Simulation summary

- Ca8Pd2In in C2/m: r2SCAN reflectivity for light of wavelength 450 nm 51 %, reflectivity for light of wavelength 550 nm 60 %, reflectivity for light of wavelength 633 nm 66 %, reflectivity for light of wavelength 650 nm 66 %